First-principles data

MoCr [Pm-3m, #221] | WC (remark: doubtful: it includes the strain energy of another functional's geometry) | mixing energy relative to Cr and Mo in the Im-3m structure: 60.50 meV atom⁻¹